DFT results

Formula  Space group  System  Method  Result
trigonal KCaScCl6  P-31c, No. 163  -  r2SCAN+rVV10  bulk over shear modulus 2.43; longitudinal sound speed 3.71 km/s; transverse sound speed 1.91 km/s; mean sound speed 2.14 km/s; Debye temperature 208 K; minimum lattice thermal conductivity 0.45 W/(m K)
tetragonal Mg2Rh2Si(100) surface  P4/mbm, No. 127  9.1 Å thick layer  DFT (PBEsol)  calculated band gap 0.00 eV
monoclinic BiGaAl2Se6  C2/c, No. 15  -  r2SCAN+rVV10  electrons per atom (filled shells, Al 3p) 1.7; electrons per atom (filled shells, Se 4p) 4.5; band centre from the valence band top (filled shells, Se 4p) -2.35 eV
corundum (Al2O3)  -  Hf_Al–N_O complex  HSE06 hybrid DFT  transition level above valence band (+2/+1) 1.07 eV; transition level below conduction band (+2/+1) 7.04 eV; transition level above valence band (+1/0) 2.14 eV; transition level below conduction band (+1/0) 5.97 eV; transition level above valence band (0/-1) 7.47 eV; transition level below conduction band (0/-1) 0.64 eV